Computed values

formula; functional; remark; result
a-Al2O3 with an AlIr metal gate; r²SCAN with HSE06 band edges; "a learned potential made the glass; doubtful"; barrier height ΦBp 4.20 eV
Er2Pt–SiGe(001) interface; r²SCAN with HSE06 band edges; "this method failed its lab check; 4f levels left out"; barrier height ΦBp 0.77 eV
a-ZrO2 with a largely disordered IrZr metal gate, with 2 interfacial O atoms per nm²; r²SCAN with HSE06 band edges; "a learned potential made the glass; doubtful"; barrier height ΦBp 4.217 eV
a-Al2O3 with a largely disordered Au3Nb metal gate, with 7 interfacial O atoms per nm²; r²SCAN with HSE06 band edges; "a learned potential made the glass; doubtful"; barrier height ΦBp 2.636 eV
crystalline NbZrN2 on amorphous ZrO2; r²SCAN with HSE06 band edges; "a learned potential made the glass; doubtful"; barrier height ΦBp 4.20 eV
a-HfO2 with a crystalline Zr3AlN4 metal gate, with 2 interfacial O atoms per nm²; r²SCAN with HSE06 band edges; "a learned potential made the glass; doubtful"; barrier height ΦBp 4.311 eV
a-Al0.8Hf0.2O1.6 in contact with GaN; r²SCAN with hybrid band edges; a learned potential made the glass; ΔEv (barrier for holes from GaN into Al0.8Hf0.2O1.6) 1.494 eV
hexagonal Cd(0001)/spinel MgSc2S4(100); r²SCAN+rVV10 with HSE06 band edges; this method failed a lab check: a barrier's change between two metals on one substrate; barrier height ΦBp 2.54 eV
a-SnTiO4 in contact with 4H-SiC; r²SCAN with hybrid band edges; a learned potential made the glass; ΔEv (barrier for holes from 4H-SiC into SnTiO4) 2.001 eV
amorphous Si0.6Sr0.4O0.97N0.42 on GaN; r²SCAN with hybrid band edges; a learned potential made the glass; ΔEv (barrier for holes from GaN into Si0.6Sr0.4O0.97N0.42) 0.361 eV
a-Ti0.9Sc0.1O1.95 in contact with GaN; r²SCAN with hybrid band edges; a learned potential made the glass; ΔEv (barrier for holes from GaN into Ti0.9Sc0.1O1.95) 1.08 eV
fcc Cu(111)/orthorhombic SnS(100); r²SCAN+rVV10 with HSE06 band edges; this method failed a lab check: a barrier's change between two metals on one substrate; barrier height ΦBp 0.86 eV
a-Al2O3 with a crystalline HfScN2 metal gate, with 2 interfacial O atoms per nm²; r²SCAN with HSE06 band edges; "a learned potential made the glass; doubtful"; barrier height ΦBp 4.296 eV
a-HfO2 with a crystalline Ta3TiC4 metal gate, with 4.5 interfacial O atoms per nm²; r²SCAN with HSE06 band edges; "a learned potential made the glass; doubtful"; barrier height ΦBp 2.075 eV
PbI2 monolayer contacted by HfTe2; r²SCAN+rVV10 with HSE06 band edges; this method failed a lab check: a barrier's change between two contacts, against spectra; barrier height ΦBp 1.93 eV
crystalline Ta3HfC4 on amorphous ZrO2 with 7 O/nm² between them; r²SCAN with HSE06 band edges; "a learned potential made the glass; doubtful"; barrier height ΦBp 4.124 eV